Simulation summary

Q: What does r2SCAN give for TaTi₂Sb (#123)?
A: The E above hull is 60 meV per atom, the atomization energy per atom is 5.32 eV per atom, the DOS(E_F) is 0.66 per eV per atom, the bare Sommerfeld coefficient is 6.24 mJ/(mol K²), the calculated density is 9.19 g/cm3 and the formation energy per atom including spin-orbit coupling is -0.353 eV per atom.